First-principles data

Formula  Space group  Case  Functional  Remark  Result
trigonal CsMgIrCl$_6$  P312  -  SevenNet-l3i5+D3(BJ) (machine-learned potential)  -  shear modulus (Hill average) 7.36 GPa; Young's modulus (Hill average) 20.02 GPa; elastic constant C11 42.64 GPa; elastic constant C12 18.72 GPa; elastic constant C13 16.30 GPa; elastic constant C33 30.68 GPa
trigonal cesium hexafluororhenate(IV)  P$\bar{3}$m1  under biaxial strain of -1.5% in the (0001) plane  OFR2  -  magnetic moment 0.33 μB/atom
orthorhombic Ag$_2$GeSe$_2$S  Cmc2$_1$  -  r2SCAN+rVV10  -  elastic constant (C11) 55.3 GPa; elastic constant (C12) 47.5 GPa; elastic constant (C13) 36.0 GPa; elastic constant (C22) 83.9 GPa; elastic constant (C23) 46.1 GPa; elastic constant (C33) 83.4 GPa
anti-K2NiF4-type Ca$_4$As$_2$O  -  electrons  HSE06 + spin-orbit coupling  -  Seebeck coefficient at 300 K (doping 1e+18 per cm³) -361 μV/K; Seebeck coefficient at 300 K (doping 1e+19 per cm³) -175 μV/K; Seebeck coefficient at 300 K (doping 1e+20 per cm³) -51 μV/K
orthorhombic CuNiAuO$_4$  Imma  -  r2SCAN+U  -  nearest neighbours (Cu–O) 2.01 Å; nearest neighbours (Au–O) 2.02 Å; nearest neighbours (Ni–O) 2.03 Å
cubic calcium fluoride  -  hydrogen-yttrium pair (H$_{i}$–Y$_{Ca}$)  r2SCAN  -  metastable transition level above valence band (+1/0) 3.95 eV
tetragonal Ba$_2$Br$_3$Cl  P$\bar{4}$m2  -  r2SCAN+rVV10  -  formation energy -2.64 eV/atom
Al2SbBi  R-3m  -  HSE06  without LO-TO splitting  highest zone-center phonon 241 cm-1